Q: What does CHGNet 0.3.0 (machine-learned potential) give for cubic CdMg3O4 in No. 221?
A: The volume of the unit cell is 87.78 Å³ and the number of atoms in the cell is 8.

Q: What does r²SCAN+U+rVV10 give for orthorhombic CrOBr in No. 59?
A: The cell volume is 104.4 Å³ and the number of atoms in the cell is 6.

Task: estimate the r2SCAN result for hexagonal NiTe.
Answer: unit cell volume (Z = 2) 73.00 Å³ and volume per atom 18.25 Å³

Q: What does r2SCAN give for monoclinic Ga4Au4Sc2YLa in No. 12?
A: The conventional cell volume (24 atoms) is 487.9 Å³.

Task: estimate the PBEsol result for monoclinic Nb2WGe2Si4 in No. 12.
Answer: volume of the unit cell (Z = 2) 262.7 Å³ and volume per atom 14.60 Å³

Q: What does r2SCAN give for tetragonal Ir3MoTi4 in No. 139?
A: The unit-cell volume (16 atoms) is 238.8 Å³.

Task: estimate the r²SCAN+rVV10 result for hexagonal YTlSeS in No. 187.
Answer: unit cell volume 216.6 Å³ and number of formula units Z 2

Q: What does r2SCAN give for Na2CaCuF7 in Imma?
A: The unit cell volume is 583.4 Å³, the number of atoms in the cell is 44 and the volume per atom is 13.26 Å³.

Task: estimate the MACE-MPA-0 (machine-learned potential) result for hexagonal Au2Nb in No. 191.
Answer: volume of the unit cell (3 atoms) 52.50 Å³

Task: estimate the r²SCAN+rVV10 result for orthorhombic YO4N in No. 54.
Answer: cell volume V 272.9 Å³ and number of formula units Z 4

Task: estimate the rSCAN result for orthorhombic AlAu in No. 65.
Answer: cell volume (4 atoms) 67.50 Å³

Q: What does PBEsol give for tetragonal Co3La4O10 in No. 139?
A: The unit cell volume is 393.8 Å³ and the number of atoms in the cell is 34.

Q: What does PBE give for orthorhombic Ni2GeSi in No. 31?
A: The unit cell volume is 103.8 Å³ and the number of formula units Z is 2.

Q: What does MACE-MPA-0 (machine-learned potential) give for tetragonal Cu4Ti3 in No. 139?
A: The cell volume (14 atoms) is 196.3 Å³ and the volume per atom is 14.02 Å³.

Task: estimate the rVV10 result for Ta3NbS8 in P-3m1.
Answer: unit cell volume 239.9 Å³ and number of formula units Z 1

Q: What does r²SCANh give for trigonal SnHf2Ba3O9 in No. 164?
A: The volume of the unit cell (Z = 1) is 214.7 Å³.

Q: What does r²SCAN+rVV10 give for orthorhombic MnNi2Se3 in No. 59?
A: The cell volume (12 atoms) is 239.9 Å³ and the volume per atom is 19.99 Å³.

Q: What does PET-OMat-S (machine-learned potential) give for trigonal Al5Pt4Ni in No. 156?
A: The unit-cell volume (Z = 1) is 150.0 Å³.

Task: estimate the r2SCAN result for tetragonal Al10TaHf2NaSi in No. 129.
Answer: unit cell volume (30 atoms) 513.9 Å³ and volume per atom 17.13 Å³

Q: What does PET-OMat-S (machine-learned potential) give for TaNb2N5 in Cmc21?
A: The unit-cell volume (Z = 4) is 422.3 Å³.

Q: What does optPBE-vdW give for rhombohedral La2MgTe4 in No. 166?
A: The unit cell volume (hexagonal axes) is 771.9 Å³ and the number of formula units Z is 3.

Q: What does PET-MAD-S 1.6 (machine-learned potential) give for tetragonal Ga4Sb2AsP in No. 111?
A: The unit-cell volume is 200.4 Å³, the number of formula units Z is 1 and the volume per atom is 25.05 Å³.

Q: What does MACE-MPA-0 (machine-learned potential) give for YSc2In3Te6 in C2/m?
A: The conventional cell volume is 775.4 Å³ and the number of atoms in the cell is 24.

Task: estimate the PBE result for hexagonal Be3InPBi2 in No. 187.
Answer: volume of the unit cell (Z = 1) 155.1 Å³ and volume per atom 22.16 Å³

Q: What does optB88-vdW give for tetragonal PbCaCl4 in No. 123?
A: The cell volume (6 atoms) is 163.3 Å³.

Q: What does r²SCAN+D3(BJ) give for trigonal PbGeP2 in No. 156?
A: The volume of the unit cell is 108.6 Å³, the number of formula units Z is 1 and the volume per atom is 27.16 Å³.

Q: What does r2SCAN give for O3-NaScO2 in R-3m?
A: The cell volume V (hexagonal axes, Z = 3) is 139.2 Å³ and the volume per atom is 11.60 Å³.

Q: What does PET-OMat-S (machine-learned potential) give for orthorhombic AgPd2La2 in No. 65?
A: The cell volume is 250.1 Å³, the number of atoms in the cell is 10 and the volume per atom is 25.01 Å³.

Task: estimate the r2SCAN result for orthorhombic Cu2La2O5 in No. 55.
Answer: cell volume 223.2 Å³ and number of formula units Z 2

Q: What does PBEsol give for tetragonal Ni in No. 139?
A: The volume of the unit cell (2 atoms) is 20.95 Å³ and the volume per atom is 10.47 Å³.

Task: estimate the r2SCAN result for orthorhombic Ga5P4Sb in No. 44.
Answer: cell volume 435.0 Å³ and number of atoms in the cell 20

Q: What does MACE-MPA-0 (machine-learned potential) give for monoclinic SnCr2Ag2S6 in No. 5?
A: The conventional cell volume is 996.4 Å³, the number of atoms in the cell is 44 and the volume per atom is 22.64 Å³.